With r²SCAN+SOC, we obtain for electron transport in Bi$_{2}$O$_{2}$S (#164) a max. power factor/τ (T = 300 K) of 28 ×10¹⁰ W/(m K² s), a max. power factor/τ (T = 600 K) of 80 ×10¹⁰ W/(m K² s) and a max. power factor/τ (T = 900 K) of 120 ×10¹⁰ W/(m K² s).

With r²SCAN+SOC, we obtain for electrons in SrCaSi (Pnma) (remark: The undoped crystal's own electrons and holes change the coefficient by 10 μV/K or more up to 10¹⁹ per cm³ at 900 K, and the second set's often at heavier doping and lower temperature too. Those values hang on the gap, and on giving electrons and holes the same relaxation time. r2SCAN usually makes a gap too narrow) a max. power factor/τ (T = 300 K) of 7.0 ×10¹⁰ W/(m K² s), a max. power factor/τ (T = 600 K) of 22 ×10¹⁰ W/(m K² s) and a max. power factor/τ (T = 900 K) of 36 ×10¹⁰ W/(m K² s).